Simulation summary

compound & space group & theory & result \\
\hline
monoclinic La$_6$Ge$_3$SeS$_2$ & C2/m, no. 12 & r2SCAN+rVV10 & Im ε$_{inter}$ at ħω = 3 eV 7.6; Im ε$_{inter}$ at ħω = 5 eV 7.3 \\
cubic Pd$_3$Ge & Pm$\bar{3}$m, no. 221 & DFT (r2SCAN) & Im ε$_{inter}$ at ħω = 3 eV 15; Im ε$_{inter}$ at ħω = 5 eV 6.6 \\
antiperovskite Sc3InB & Pm-3m & DFT (r2SCAN) & Im ε$_{inter}$ at ħω = 3 eV 19; Im ε$_{inter}$ at ħω = 5 eV 11 \\
hexagonal EuPt$_4$B & P6/mmm, no. 191 & DFT (r2SCAN) & Im ε$_{inter}$ at ħω = 3 eV 14; Im ε$_{inter}$ at ħω = 5 eV 5.6 \\
LaNiIn3 & I4mm & DFT (r2SCAN) & Im ε$_{inter}$ at ħω = 0.5 eV 48; Im ε$_{inter}$ at ħω = 0.75 eV 31; Im ε$_{inter}$ at ħω = 1 eV 25; Im ε$_{inter}$ at ħω = 1.25 eV 23; Im ε$_{inter}$ at ħω = 1.5 eV 22; Im ε$_{inter}$ at ħω = 2 eV 20 \\
HfZr2Ir2In3 & Amm2 & DFT (r2SCAN) & Im ε$_{inter}$ at ħω = 3 eV 15; Im ε$_{inter}$ at ħω = 5 eV 12 \\
CsPb2F7 & Cmmm & DFT (r2SCAN) & Im ε$_{inter}$ at ħω = 0.5 eV 3.1; Im ε$_{inter}$ at ħω = 0.75 eV 4.7; Im ε$_{inter}$ at ħω = 1 eV 1.3; Im ε$_{inter}$ at ħω = 1.25 eV 0.62; Im ε$_{inter}$ at ħω = 1.5 eV 0.37; Im ε$_{inter}$ at ħω = 2 eV 0.08 \\
tetragonal ThPt$_2$Si$_2$ & P4/nmm, no. 129 & DFT (r2SCAN) & Im ε$_{inter}$ at ħω = 3 eV 15; Im ε$_{inter}$ at ħω = 5 eV 10 \\
orthorhombic Pd$_3$Au$_2$In$_8$ & Cmmm, no. 65 & DFT (r2SCAN) & Im ε$_{inter}$ at ħω = 0.5 eV 93; Im ε$_{inter}$ at ħω = 0.75 eV 62; Im ε$_{inter}$ at ħω = 1 eV 33; Im ε$_{inter}$ at ħω = 1.25 eV 21; Im ε$_{inter}$ at ħω = 1.5 eV 18; Im ε$_{inter}$ at ħω = 2 eV 20 \\
Mo2RhIr & Pmm2 & DFT (r2SCAN) & Im ε$_{inter}$ at ħω = 0.5 eV 38; Im ε$_{inter}$ at ħω = 0.75 eV 29; Im ε$_{inter}$ at ħω = 1 eV 28; Im ε$_{inter}$ at ħω = 1.25 eV 29; Im ε$_{inter}$ at ħω = 1.5 eV 34; Im ε$_{inter}$ at ħω = 2 eV 31 \\
orthorhombic Yb$_4$Ge$_3$Si & Pmm2, no. 25 & DFT (r2SCAN) & Im ε$_{inter}$ at ħω = 3 eV 11; Im ε$_{inter}$ at ħω = 5 eV 9.4 \\
monoclinic La$_3$BiPN & P2$_1$/m, no. 11 & r2SCAN+rVV10 & Im ε$_{inter}$ at ħω = 3 eV 9.1; Im ε$_{inter}$ at ħω = 5 eV 7.0 \\
tetragonal Sr$_2$Ag$_4$ZnSn$_3$ & P$\bar{4}$m2, no. 115 & DFT (r2SCAN) & Im ε$_{inter}$ at ħω = 0.5 eV 77; Im ε$_{inter}$ at ħω = 0.75 eV 35; Im ε$_{inter}$ at ħω = 1 eV 28; Im ε$_{inter}$ at ħω = 1.25 eV 25; Im ε$_{inter}$ at ħω = 1.5 eV 17; Im ε$_{inter}$ at ħω = 2 eV 11 \\
tetragonal LaNbSn & P4/nmm, no. 129 & DFT (r2SCAN) & Im ε$_{inter}$ at ħω = 0.5 eV 18; Im ε$_{inter}$ at ħω = 0.75 eV 16; Im ε$_{inter}$ at ħω = 1 eV 16; Im ε$_{inter}$ at ħω = 1.25 eV 20; Im ε$_{inter}$ at ħω = 1.5 eV 22; Im ε$_{inter}$ at ħω = 2 eV 22 \\
orthorhombic Sc$_4$GeCBi & Cmcm, no. 63 & DFT (r2SCAN) & Im ε$_{inter}$ at ħω = 3 eV 13; Im ε$_{inter}$ at ħω = 5 eV 8.7 \\
rhombohedral Zr$_2$Zn$_2$C & R$\bar{3}$m, no. 166 & DFT (r2SCAN) & Im ε$_{inter}$ at ħω = 0.5 eV 30; Im ε$_{inter}$ at ħω = 0.75 eV 30; Im ε$_{inter}$ at ħω = 1 eV 32; Im ε$_{inter}$ at ħω = 1.25 eV 35; Im ε$_{inter}$ at ħω = 1.5 eV 43; Im ε$_{inter}$ at ħω = 2 eV 29 \\